First-principles data

orthorhombic NdMgSb₂ (space group Pbcm, orthorhombic) by r2SCAN, from the Fermi surface -> average unscreened plasma frequency 3.27 eV
hexagonal Nb₃AlC₂ (space group P6₃/mmc, hexagonal) by r2SCAN, from the Fermi surface -> average unscreened plasma frequency 2.40 eV
cubic Pt₃Bi₂S₂ (space group I2₁3, cubic) by r2SCAN, from the Fermi surface -> average unscreened plasma frequency 3.02 eV
orthorhombic CdBi₂ (space group Pnnm, orthorhombic) by r2SCAN+rVV10, from the Fermi surface -> average unscreened plasma frequency 5.91 eV
MAB phase Mn2AlB2 (space group Cmmm) by r2SCAN, from the Fermi surface -> average unscreened plasma frequency 3.74 eV
cubic Co₂AlSi₃ (space group Pn3̄m, cubic) by r2SCAN, from the Fermi surface -> average unscreened plasma frequency 4.19 eV
rhombohedral TbY₃Al₈ (space group R3m, rhombohedral) by r2SCAN, from the Fermi surface -> average unscreened plasma frequency 3.55 eV
monoclinic Pb₂P₃O₁₀ (space group Cm, monoclinic) by r2SCAN, from the Fermi surface -> average unscreened plasma frequency 1.45 eV